LaZn₂PN₄ [I4̄2m] / DFT-r2SCAN / constant-volume specific heat capacity at 298 K 0.403 kJ/(kg K)
Ti₆IrSb [Pm3̄] / DFT-r2SCAN (remark: metallic, and in good metals electrons carry most of the heat) / B/G 2.99 / compressional wave velocity 5.26 km/s / speed of sound (transverse waves) 2.53 km/s / mean acoustic wave velocity 2.84 km/s / T_Debye 332 K / lower limit of lattice thermal conductivity 0.88 W/m-K
NS₂O [P1̄], pressurized to 4 GPa / r2SCAN+D3(BJ) / lowest Γ-point phonon frequency excluding acoustic modes (imaginary reported as negative) 40.41 cm^-1
Sr2Ru12P7 [P-6] / DFT-r2SCAN / C_abs/V of a small sphere in water (400–700 nm) 13 μm²/μm³ / C_abs/V of a small sphere in water (700–1350 nm) 4.2 μm²/μm³